Simulation summary

According to r2SCAN, Ag3Ga2Al6 (space group R-3m) has an Al 3p electron count per atom (filled states) of 2.2 and a mean energy of the filled aluminum 3p states measured from the Fermi level of -4.35 eV.
At the GAM level, Bi substituting for S (site 1 of 3) in wurtzite-stannite Cu2ZnGeS4 (space group Pmn21) (1 in 16) shows a total magnetic moment per cell of 1 μB and a max. atomic spin moment m_s of 0.274 μB.
According to r2SCAN+rVV10, heterogenite-2H (cobalt oxyhydroxide) (face: (0 0 1)) has a Wulff-averaged surface energy of 1.43 J m⁻², a fraction of the Wulff shape covered by the predominant {hkl} family of 49 %, a degree of flatness of the equilibrium particle shape of 2.03, a Wulff shape elongation of 1, a particle sphericity from the Wulff construction of 0.83 and a nanoparticle formation energy (size 5 nm) of -1.188 eV per atom.
At the r2SCAN level, spinel cadmium indate shows an E_form of -1.70 eV per atom.
At the r2SCAN+rVV10 with HSE06 band edges level, Cmcm TiSi2(010) on F-43m BP(110) (remark: this method failed a lab check: a barrier's change between two metals on one substrate) shows a Schottky barrier height for electrons of 1.34 eV and a Schottky barrier height for holes of 0.61 eV.
At the r2SCAN+D3(BJ) level, a 2D sheet of zinc metastannate (space group R3m) (3-layer) (remark: doubtful) shows a work function Φ of 5.32 eV.
According to r2SCAN, Ta11CrGe24 (space group C222) has a maximum local magnetic moment of 2.71 μB, a saturation magnetization of 0.05 T, a spin polarization ratio at the Fermi energy (absolute value) of 6 % and an E(lowest non-FM order) − E(FM) of 13 meV per magnetic atom.
According to r2SCAN + spin-orbit coupling, YZnAsO (space group P4/nmm) has an electrical conductivity per relaxation time σ/τ of the undoped material at 900 K of 0.0016 ×10¹⁸ per Ω m s.
According to r2SCAN, Pd4Cu (space group I4/mmm) has a Pd 4d electron count per atom (filled states) of 9.3, a mean energy of the filled palladium 4d states measured from the Fermi level of -2.53 eV, a Cu 3d electron count per atom (filled states) of 9.7 and a mean energy of the filled copper 3d states measured from the Fermi level of -2.14 eV.
According to r2SCAN+rVV10, Ba2AlS4 (space group P2_1/m) has a spectral position of the reflectivity minimum of 460 nm and a dip reflectance of 11 %.
At the r2SCAN with HSE06 band edges level, C vacancy in LiC2O2 (space group C2/m) (site 4i at 0.36 0 0.33, in the growth that favours it most) (remark: further charges may be stable) shows a formation energy ΔE_f with the Fermi level at the center of the bandgap of 0.92 eV.
At the r2SCAN+rVV10 level, the (010) surface of ordered PbS0.2Te0.8 (space group C2/m) (thickness t = 9.0 Å) shows a surface IP of 4.79 eV.
At the r2SCAN with HSE06's shift level, non-crystalline Si-S-Ge (33 at.% S and 28 at.% Ge, balance Si) (remark: a learned potential made the glass; this method failed a lab check: Tauc gap, between like materials) shows a calculated Tauc gap of 1.237 eV.
According to r2SCAN, Cu2ZnGeS3Te (space group Cm) has a unit cell dimension a of 7.784 Å, a b lattice parameter of 7.657 Å, a cell length c of 6.697 Å, a mass density of 4.959 g/cm3 and a ⟨d_NN⟩ of 2.326 Å.
At the r2SCAN level, ErRhGe (space group Pnma) shows a spectral position of the reflectivity minimum of 630 nm and a dip reflectance of 42 %.
At the r2SCAN level, ScTaN2 (space group R3m) shows an EFG V_zz (Sc) of -1.45 ×10²¹ V/m², an EFG asymmetry parameter η at the Sc site of 0.00, an unsigned quadrupole coupling constant (QCC) of Sc of 7.73 MHz, a highest pure quadrupole resonance frequency of scandium of 1.66 MHz, an EFG V_zz (Ta) of -1.41 ×10²¹ V/m² and an EFG asymmetry parameter η at the Ta site of 0.00.